Task: estimate the r²SCAN+rVV10 result for SnGeS2 (Pmc21, No. 26) (at 300 kelvin).
Answer: κ_lat (a axis) 4.5 W/(m K), lattice thermal conductivity along the b axis 1.8 W/(m K) and phonon thermal conductivity parallel to c 1.4 W/(m K)

Q: What does DFT-r2SCAN give for C40 tungsten silicide (at 600 kelvin)?
A: The κ_lat (a axis) is 6.0 W/(m K), the lattice thermal conductivity along the b axis is 6.0 W/(m K) and the phonon thermal conductivity parallel to c is 8.7 W/(m K).